orthorhombic ZnIrNiSc [Pmmm, no. 47]
functional: r2SCAN
Ni quadrupolar coupling magnitude: 11.4 MHz
highest-frequency Ni NQR line: 5.93 MHz
EFG Vzz (Zn): 2.82 ×10²¹ V/m²
Zn quadrupolar asymmetry parameter ηQ: 0.68
Zn quadrupolar coupling magnitude: 8.33 MHz
highest-frequency Zn NQR line: 2.32 MHz

trigonal InMgTlCl6 [P-31c, no. 163]
functional: r2SCAN+rVV10
compression modulus: 23 GPa

monoclinic C2H4AgN5O5 [Cc, no. 9]
functional: r2SCAN+rVV10
EFG Vzz (Ag): -11.3 ×10²¹ V/m²
Ag quadrupolar asymmetry parameter ηQ: 0.28

orthorhombic K2SiO3 [Cmce, no. 64]
functional: r2SCAN
electron effective mass mn* (density of states): 0.47 m₀
CB effective density of states at 300 K: 8.1e+18 per cm³
gap to the next-higher conduction band: 0.95 eV
mh*: 14 m₀
density of states effective mass of holes: 15 m₀
effective valence band density of states (300 K): 1.5e+21 per cm³